Cu$_5$Sb (C2/m)
functional: EV93
electronic density of states near the Fermi level (within about 0.2 eV): 0.259 states/eV per atom

HfNbCSn, slab cut parallel to the (10$\bar{1}$0) plane, about 8 Å thick, with Ge for the outermost Sn
functional: DFT-LDA
electronic density of states near the Fermi level (within about 0.2 eV): 0.677 states/eV per atom

ZrMn2B2 (I4/mmm)
functional: HSE
electronic density of states near the Fermi level (within about 0.2 eV): 0.339 states/eV per atom
spin polarisation near the Fermi level: -12.19 %
largest local spin magnetic moment μ$_{spin}$: 3.027 μ_B

B2 PtAl (Pm-3m)
functional: r²SCAN
electronic density of states near the Fermi level (within about 0.2 eV): 0.315 states/eV per atom
average Fermi velocity: 9.986 10⁵ m/s

SnC (Imm2)
functional: HSE03
electronic density of states near the Fermi level (within about 0.2 eV): 0.131 states/eV per atom

RbRaF$_6$ (Pm$\bar{3}$)
functional: vdW-DF-cx
electronic density of states near the Fermi level (within about 0.2 eV): 1.395 states/eV per atom

ordered SbGaS$_{0.5}$Se$_{2.5}$ (P$\bar{3}$m1), +0.5% uniaxial strain along [11-20]
functional: HSE12s
electronic density of states near the Fermi level (within about 0.2 eV): 0.103 states/eV per atom

AgCu3Al6 (P3m1)
functional: GGA-PBEsol
electronic density of states near the Fermi level (within about 0.2 eV): 0.263 states/eV per atom

TiNbSi$_2$ (Pmc2$_1$)
functional: HSE
electronic density of states near the Fermi level (within about 0.2 eV): 0.425 states/eV per atom

LaZr$_2$Ni (P4/mmm)
functional: vdW-DF-cx
electronic density of states near the Fermi level (within about 0.2 eV): 1.300 states/eV per atom
average Fermi velocity: 2.555 10⁵ m/s

Rh$_2$Ni$_3$ (Immm)
functional: BEEF-vdW
electronic density of states near the Fermi level (within about 0.2 eV): 1.688 states/eV per atom
spin polarisation near the Fermi level: -15.12 %
largest local spin magnetic moment μ$_{spin}$: 0.661 μ_B

B2 CoFe (Pm$\bar{3}$m), -3% biaxial strain in the (111) plane, other dimensions held
functional: HSE
electronic density of states near the Fermi level (within about 0.2 eV): 0.139 states/eV per atom
spin polarisation near the Fermi level: 56.59 %
largest local spin magnetic moment μ$_{spin}$: 3.295 μ_B
strain energy per atom: 32.10 meV per atom
direction-averaged in-plane stress σ$_{ip}$ (positive for tension): -15.79 GPa
lab value: unstrained CoFe (Pm-3m): ordered moment = 2.9 μB (for Fe)

PtAu (P6$_3$/mmc)
functional: HSE
electronic density of states near the Fermi level (within about 0.2 eV): 0.405 states/eV per atom
average Fermi velocity: 8.902 10⁵ m/s

Pt$_2$Te (P6$_3$/mmc), +3% uniaxial strain along [1-100]
functional: BEEF-vdW
electronic density of states near the Fermi level (within about 0.2 eV): 0.505 states/eV per atom

VZn$_7$ (Fm$\bar{3}$m)
functional: GGA-PBEsol
electronic density of states near the Fermi level (within about 0.2 eV): 0.359 states/eV per atom
arithmetic mean of the Voigt and Reuss shear moduli: 41.32 GPa
aggregate Young's modulus Y (VRH): 110.2 GPa
elastic constant C$_{11}$: 138.7 GPa
elastic constant C$_{12}$: 95.83 GPa
elastic constant C$_{44}$: 64.00 GPa

Au$_6$NiBi (P4/mmm)
functional: HSE03
electronic density of states near the Fermi level (within about 0.2 eV): 0.292 states/eV per atom
arithmetic mean of the Voigt and Reuss shear moduli: 13.52 GPa
aggregate Young's modulus Y (VRH): 39.10 GPa
elastic constant C$_{11}$: 135.0 GPa
elastic constant C$_{12}$: 114.7 GPa
elastic constant C$_{13}$: 114.5 GPa

ScZr$_2$MgN (P4/mmm), on the lattice of ScZr2ZnN
functional: DFT-LDA
electronic density of states near the Fermi level (within about 0.2 eV): 0.442 states/eV per atom

HfIr2Ga (I4/mmm)
functional: vdW-DF-cx
electronic density of states near the Fermi level (within about 0.2 eV): 0.224 states/eV per atom
average Fermi velocity: 8.785 10⁵ m/s

ZrZn$_6$ (Fm$\bar{3}$m)
functional: MS-PBEl
remark: doubtful
electronic density of states near the Fermi level (within about 0.2 eV): 0.822 states/eV per atom

ScWV4 (F-43m)
functional: WC
remark: doubtful: the average over energy may be far from the value at the Fermi level itself, and can even change the other way
electronic density of states near the Fermi level (within about 0.2 eV): 1.877 states/eV per atom

211 MAX phase Ta$_2$AlC
functional: GGA-PBEsol
electronic density of states near the Fermi level (within about 0.2 eV): 0.343 states/eV per atom

Fe$_2$AgGa$_3$ (P4/mmm), on the lattice of Fe2AgAl3
functional: optPBE-vdW
electronic density of states near the Fermi level (within about 0.2 eV): 0.832 states/eV per atom
spin polarisation near the Fermi level: -53.90 %
largest local spin magnetic moment μ$_{spin}$: 0.404 μ_B

MnPdN2 (I-42d)
functional: r²SCAN
remark: doubtful: the cell's symmetry or starting geometry may have kept it from a lower structure
electronic density of states near the Fermi level (within about 0.2 eV): 0.777 states/eV per atom

Pb3SnO (Pm-3m), on the lattice of Ca3SnO
functional: HSE
electronic density of states near the Fermi level (within about 0.2 eV): 0.170 states/eV per atom

TiCu$_5$ (F$\bar{4}$3m), +1% uniaxial strain along [110]
functional: HSE
electronic density of states near the Fermi level (within about 0.2 eV): 0.488 states/eV per atom
strain energy per atom: 0.687 meV per atom
tension-positive uniaxial stress: 1.696 GPa

Hf3Nb3Pt2 (Pmm2), -4.5% uniaxial strain along [010], other dimensions held
functional: AM05
electronic density of states near the Fermi level (within about 0.2 eV): 0.632 states/eV per atom

CaMoF$_6$ (R$\bar{3}$m)
functional: r²SCAN
electronic density of states near the Fermi level (within about 0.2 eV): 0.718 states/eV per atom
spin polarisation near the Fermi level: 100 %
largest local spin magnetic moment μ$_{spin}$: 1.739 μ_B

TaTi2Al4 (I4/mmm)
functional: HSE
electronic density of states near the Fermi level (within about 0.2 eV): 0.371 states/eV per atom

AuPt$_2$ (P$\bar{3}$m1), on the lattice of IrPt2
functional: r²SCAN-L
electronic density of states near the Fermi level (within about 0.2 eV): 1.200 states/eV per atom
average Fermi velocity: 4.002 10⁵ m/s

CaTiPt$_2$In (I$\bar{4}$m2)
functional: OFR2
electronic density of states near the Fermi level (within about 0.2 eV): 0.907 states/eV per atom

LaCu$_2$Sn$_3$ (P6/mmm), on the lattice of LaCu2Ga3
functional: HSEsol
electronic density of states near the Fermi level (within about 0.2 eV): 0.196 states/eV per atom

V$_2$MoRu (Fm$\bar{3}$m), on the lattice of Nb2MoRu
functional: rSCAN
electronic density of states near the Fermi level (within about 0.2 eV): 0.587 states/eV per atom